First-principles data

AgCuScF$_6$ in C2/c, No. 15 / r²SCAN / minimum Cu–F interatomic distance 1.92 Å / minimum Sc–F interatomic distance 1.97 Å / minimum Ag–F interatomic distance 2.35 Å
C$_{12}$H$_{13}$NO in P2$_1$, No. 4 / r2SCAN+rVV10 / minimum H–N interatomic distance 1.01 Å / minimum C–H interatomic distance 1.08 Å / minimum C–O interatomic distance 1.24 Å / nearest-neighbour spacing d(C–C) 1.36 Å / minimum C–N interatomic distance 1.37 Å
AgMg$_2$InS$_4$ in Cm, No. 8 / r²SCAN / minimum Mg–S interatomic distance 2.41 Å / minimum In–S interatomic distance 2.42 Å / minimum Ag–S interatomic distance 2.50 Å
ordered Sn$_{0.5}$Si$_{0.5}$F$_3$ in C2/c, No. 15 / r²SCAN / minimum Si–F interatomic distance 1.66 Å / minimum Sn–F interatomic distance 2.25 Å
Ho2ZnS4 in Pnma / r²SCAN / minimum Zn–S interatomic distance 2.28 Å / minimum Ho–S interatomic distance 2.70 Å
La$_8$Au$_2$Al in Imm2, No. 44 / r²SCAN / minimum La–Au interatomic distance 3.05 Å / nearest-neighbour spacing d(La–La) 3.23 Å / minimum La–Al interatomic distance 3.24 Å
monoclinic CuEr2B4O10 in P2_1/c, #14 / r2SCAN+U / minimum B–O interatomic distance 1.41 Å / minimum Cu–O interatomic distance 1.94 Å / minimum Er–O interatomic distance 2.19 Å
KErIn$_2$Br$_6$ in R3, No. 146 / r2SCAN+rVV10 / minimum Er–Br interatomic distance 2.74 Å / minimum K–Br interatomic distance 3.13 Å / minimum In–Br interatomic distance 3.23 Å
Sc$_3$RhGa$_2$AlGe$_2$ in Amm2, No. 38 / r²SCAN / minimum Rh–Al interatomic distance 2.53 Å / minimum Ga–Ge interatomic distance 2.59 Å / minimum Sc–Rh interatomic distance 2.75 Å
Y6Pt13Al4 in Im-3m / r²SCAN / minimum Pt–Al interatomic distance 2.55 Å / minimum Y–Pt interatomic distance 2.85 Å
Ba$_3$U$_2$O$_4$N$_3$ in Immm, No. 71 / r²SCAN / minimum U–N interatomic distance 2.14 Å / minimum U–O interatomic distance 2.16 Å / minimum Ba–O interatomic distance 2.64 Å
Y2ScN3 in P-3m1 / r²SCAN / minimum Sc–N interatomic distance 2.33 Å / minimum Y–N interatomic distance 2.41 Å
TaTe$_2$ in C2/m, No. 12 / r2SCAN+rVV10 / minimum Ta–Te interatomic distance 2.82 Å
YTiGe in I4/mmm, No. 139 / r²SCAN / minimum Ti–Ge interatomic distance 2.77 Å / minimum Y–Ge interatomic distance 2.98 Å
UMn$_4$P$_2$ in P4$_2$/mnm, No. 136 / r²SCAN / minimum Mn–P interatomic distance 2.40 Å / minimum U–P interatomic distance 2.96 Å
Ba3Sn4Ge2 in C2/m / r²SCAN / minimum Sn–Ge interatomic distance 2.76 Å / minimum Ba–Ge interatomic distance 3.29 Å
TaPdPt in Ama2, No. 40 / r²SCAN / minimum Ta–Pt interatomic distance 2.70 Å / minimum Pd–Pt interatomic distance 2.73 Å
RbSmCdSe$_3$ in Cmcm, No. 63 / r2SCAN+rVV10 / minimum Cd–Se interatomic distance 2.60 Å / minimum Sm–Se interatomic distance 2.95 Å / minimum Rb–Se interatomic distance 3.44 Å
NaSrBiO$_3$ in P2$_1$/m, No. 11 / r²SCAN / minimum Bi–O interatomic distance 2.12 Å / minimum Na–O interatomic distance 2.42 Å / minimum Sr–O interatomic distance 2.50 Å
Cu$_2$P$_3$O$_{10}$ in P2$_1$/m, No. 11 / r²SCAN / minimum P–O interatomic distance 1.49 Å / minimum Cu–O interatomic distance 1.89 Å
Sm4O4Se3 in Amm2 / r²SCAN / minimum Sm–O interatomic distance 2.26 Å / nearest-neighbour spacing d(Se–Se) 2.47 Å
SrAgTe$_2$Se$_4$ in I-42m, No. 121 / r2SCAN+rVV10 / minimum Ag–Se interatomic distance 2.66 Å / minimum Te–Se interatomic distance 2.75 Å / minimum Sr–Se interatomic distance 3.27 Å
ordered Rb$_{0.5}$K$_{0.5}$FeCl$_3$ in C2/c, No. 15 / r2SCAN+U+rVV10 / minimum Fe–Cl interatomic distance 2.26 Å / minimum K–Cl interatomic distance 2.98 Å / minimum Rb–Cl interatomic distance 3.27 Å
CeMgInCl6 in P-31c / r2SCAN+U / minimum Mg–Cl interatomic distance 2.52 Å / minimum Ce–Cl interatomic distance 2.77 Å / minimum In–Cl interatomic distance 3.20 Å